r2SCAN+SOC gives sulvanite-type Cu3VSe4 (remark: The undoped crystal's own electrons and holes change the coefficient by 10 μV/K or more up to 10¹⁸ per cm³ at 900 K, and the second set's often at heavier doping and lower temperature too. Those values hang on the gap, and on giving electrons and holes the same relaxation time. r2SCAN usually makes a gap too narrow. HSE06 gives these bands a gap of 1.69 eV) a Seebeck coefficient at zero doping and T = 600 K of 520 μV K⁻¹ and a Seebeck coefficient at zero doping and T = 900 K of 407 μV K⁻¹.
r2SCAN+U gives triclinic MgFeP2O7 (P-1) an E_form of -2.5 eV atom⁻¹.
r2SCAN+rVV10 with HSE06 band edges predicts that the point defect Mg_Ga in tetragonal AgMg2GaTe4 (I-42m) (in the growth that favours it most) has an energy of formation for net charge 0 with the electron chemical potential at the VBM of 1.14 eV and an energy of formation for net charge -1 with the electron chemical potential at the VBM of 1.25 eV.
r2SCAN meta-GGA predicts that hexagonal DyCuAl (P-62m) has an unscreened Drude plasma energy of 3.78 eV, a lowest of the three principal unscreened plasma energies of 3.40 eV, a lowest plasmon frequency of 14.44 eV, a plasmonic quality factor −ε1/ε2 at 633 nm of 0.03, an αs (opaque sample) of 42 % and a light transmittance τv of a 10 nm layer of 24 %.
r2SCAN meta-GGA gives Sc3SnO (P4/mbm) an unscreened Drude plasma energy of 2.37 eV, a lowest of the three principal unscreened plasma energies of 2.18 eV, a lowest plasmon frequency of 8.20 eV, an αs (opaque sample) of 51 %, a light transmittance τv of a 10 nm layer of 42 % and a hyperbolic bandwidth of 0.00 eV.
r2SCAN+U gives tetragonal Cu5ZnO8 (I-4m2) a cell volume per atom of 10 Å^3/atom.
r2SCAN meta-GGA predicts that V4Ru5Ir (C2/m) has a N_3d(EF) of V in states/(eV·V atom) of 0.83, a N_4d(EF) of Ru in states/(eV·Ru atom) of 0.44 and a N_5d(EF) of Ir in states/(eV·Ir atom) of 0.36.
r2SCAN meta-GGA predicts that rhombohedral KPrO2 (R-3m) (at 300 K) has a lattice contribution to the thermal conductivity parallel to a of 7.4 W/m-K, a lattice thermal conductivity along the b axis of 7.4 W/m-K and a κph ∥ c of 2.9 W/m-K.
r2SCAN meta-GGA predicts that tetragonal Sc3RhO (I4/mcm) has an E_form of -1.7 eV atom⁻¹.
HISS+SOC predicts that tetragonal BaAuSi3 (I4mm) has a calculated band gap of 0.0 eV.
r2SCAN+SOC gives n-type carriers in orthorhombic NaCdAs (Pnma) (remark: The undoped crystal's own electrons and holes change the coefficient by 10 μV/K or more up to 10¹⁸ per cm³ at 600 K and up to 10¹⁹ at 900 K, and the second set's often at heavier doping and lower temperature too. Those values hang on the gap, and on giving electrons and holes the same relaxation time. r2SCAN can close a real gap. HSE06 gives these bands a gap of 0.14 eV) a maximum S²σ/τ at 600 K of 2.0 ×10¹⁰ W/(m K² s) and a maximum S²σ/τ at 900 K of 5.5 ×10¹⁰ W/(m K² s).
r2SCAN+U gives orthorhombic SrPbTi2O6 (Amm2) a total magnetic moment per atom of 0.0 μ_B/atom.
r2SCAN meta-GGA predicts that monoclinic Mg7Zn2In2 (C2/m) has a Re(ε) at 633 nm of -34 and an imaginary part of the dielectric constant at a wavelength of 633 nm of 19.
r2SCAN with HSE06 band edges predicts that Cr on Li's site in Rb2Li14Pb3O14 (Immm) (site 8l at 0 0.35 0.27) (remark: further charges may be stable) has a number of unpaired electrons (q = +4) of 1, a number of unpaired electrons (q = +3) of 2, a number of unpaired electrons (q = +2) of 3 and a number of unpaired electrons (q = +1) of 4.
r2SCAN meta-GGA predicts that monoclinic CuZn(SO4)2 (P21/c) has a calculated smallest direct band-gap energy Eg,dir of 1.64 eV.
r2SCAN with HSE06's shift gives amorphous Al0.57Si0.23K0.2O1.42 (remark: a learned potential made the glass) a calculated Tauc gap energy ET of 5.586 eV and a n(633 nm) of 1.523.
r2SCAN+rVV10 predicts that Lu2CAt2 (P-3m1) has an electron effective mass in the ab plane of 0.32 mₑ and an electron m* (∥ c) of 5.2 mₑ.
r2SCAN meta-GGA gives orthorhombic BaTb2O4 (Pnma) a K0 of 124 GPa.
r2SCAN+rVV10 predicts that Nb2O5 (P21/m) (at 600 K) has a frequency ω at which the normalized cumulative κL reaches 50% of 79 1/cm and a frequency ω at which the normalized cumulative κL reaches 90% of 558 1/cm.
r2SCAN meta-GGA gives orthorhombic Ba6MgAg2 (Immm) a number of interstitial electrons per formula unit of 0.25.
r2SCAN+rVV10 predicts that Fm-3m PrH2(110) on R-3c GaBO3(10-14) has a minimum interfacial distance of 1.79 Å and a potential step due to the interface dipole of -2.64 eV.
HSE06+D3(BJ) predicts that monoclinic Al2S3 (C2/m) has a lowest q = 0 optical phonon frequency ν_opt (minus sign if imaginary) of 61.16 1/cm.
r2SCAN meta-GGA gives a (100)-oriented surface of orthorhombic Sr2Si5N8 (Pmn21) (top layer half a layer of Si2N4, then Sr2Si3N4) an E_surf of 1.9 J m-2.
r2SCAN meta-GGA predicts that Zr2VSi2 (P4/mbm) has a crystal density of 5.677 g/cm3, a mean nearest-neighbour (NN) spacing of 2.554 Å, a unit cell dimension a of 6.671 Å, a cell parameter along the c axis of 3.807 Å and a mean bond length between the Zr site and its 6 nearest neighbours of 2.750 Å.
r2SCAN+SOC predicts that holes in monoclinic Hg2CdSe3 (Cc) (remark: The undoped crystal's own electrons and holes change the coefficient by 10 μV/K or more up to 10¹⁹ per cm³ at 300 K, up to 10²⁰ at 600 K and up to 10²⁰ at 900 K, and the second set's often at heavier doping and lower temperature too. Those values, of which some even have their sign reversed, hang on the gap, and on giving electrons and holes the same relaxation time. r2SCAN can close a real gap) has a Seebeck coefficient α for a doping density of 1e+18/cm³ at 600 K of -57 μV K⁻¹, a Seebeck coefficient α for a doping density of 1e+19/cm³ at 600 K of 31 μV K⁻¹, a Seebeck coefficient α for a doping density of 1e+20/cm³ at 600 K of 198 μV K⁻¹ and a Seebeck coefficient α for a doping density of 1e+21/cm³ at 600 K of 92 μV K⁻¹.
r2SCAN meta-GGA gives monoclinic VTaGe4 (C2/m) (at 20 GPa) a lowest q = 0 optical phonon frequency ν_opt (minus sign if imaginary) of 160.1 1/cm.
r2SCAN meta-GGA gives tetragonal HfZrPd (P4/nmm) a modulus of the zirconium nuclear quadrupole coupling e²Qq/h of 12.7 MHz, a highest nuclear quadrupole resonance frequency of zirconium of 3.82 MHz, an EFG Vzz (Pd) of -6.37 ×10²¹ V/m², an electric field gradient asymmetry η at the palladium nucleus of 0.00, a modulus of the palladium nuclear quadrupole coupling e²Qq/h of 102 MHz and a highest nuclear quadrupole resonance frequency of palladium of 30.5 MHz.
r2SCAN meta-GGA predicts that orthorhombic Mg2Ru2In (Cmmm) has a DOS at the Fermi level of 0.35 per eV per atom.
r2SCAN meta-GGA gives beta-BiF3 a hole effective mass along the b axis of 1.9 mₑ, a mh* along a of 3.9 mₑ and a c-axis hole effective mass of 8.3 mₑ.
r2SCAN+SOC gives monoclinic Cs2TiSe3 (C2/m) a magnitude of the valence-band spin splitting of 0.00 meV, a linear-in-k valence-band spin-splitting parameter of 0.00 eV Å, a conduction-band spin splitting of 0.00 meV and a conduction band spin splitting parameter αc of 0.00 eV Å.
r2SCAN meta-GGA gives tetragonal SrPdAlGe2 (I-4m2) a minimum Al–Ge interatomic distance of 2.58 Å, a minimum Pd–Ge interatomic distance of 2.58 Å and a minimum Sr–Ge interatomic distance of 3.27 Å.
r2SCAN+rVV10 gives orthorhombic Ba4Sb4S11 (Pnnm) an E_form of -1.3 eV atom⁻¹.